Simulation summary

PbNi2O3 (space group Cmmm, no. 65) by DFT-PBEsol (remark: another spin order may be lower) -> total spin moment 0.59 μB per formula unit
Sn3GeTe4 (space group R3m, no. 160) by r²SCAN+rVV10 -> total spin moment 0.00 μB per formula unit
rutile TaO2 by r²SCAN+rVV10 -> total spin moment 0.00 μB per formula unit
Sc3CrAl3Ge2 (space group P-62m, no. 189) by DFT-r2SCAN -> total spin moment 0.00 μB per formula unit
CaIn2Sn (space group P4/mmm) by DFT-PBEsol -> total spin moment 0.00 μB per formula unit
BaMnH3 (space group Pm-3m, no. 221) by DFT-r2SCAN (remark: the magnetic order is undecided) -> total spin moment 4.1 μB per formula unit
Ca7Cu16MoS16 (space group C2/m, no. 12) by DFT-r2SCAN (remark: the magnetic order is undecided) -> total spin moment 4.0 μB per formula unit
CuFeCrS4 (space group P4122) by DFT-r2SCAN -> total spin moment 0.00 μB per formula unit
CeMgPd2As2 (space group P-3m1, no. 164) by DFT-r2SCAN -> total spin moment 0.00 μB per formula unit
pyrite FeS2 (space group Pa-3, no. 205) by r²SCAN+rVV10 -> total spin moment 0.00 μB per formula unit
La3Th2 (space group R-3m) by r²SCAN+rVV10 -> total spin moment 0.00 μB per formula unit
Ni5SnAs2 (space group I4/mmm) by r²SCAN+rVV10 -> total spin moment 0.00 μB per formula unit
Fe5CoNi4 (space group Cmmm, no. 65) by mBEEF (remark: another spin order may be lower) -> total spin moment 18.17 μB per formula unit
B2 NiMn by DFT-PBE -> total spin moment 4.51 μB per formula unit
NaZnP (space group P4/nmm, no. 129) by r²SCAN+rVV10 -> total spin moment 0.00 μB per formula unit
Cs3Fe4F12 (space group Cm, no. 8) by r²SCAN+rVV10 -> total spin moment 9.00 μB per formula unit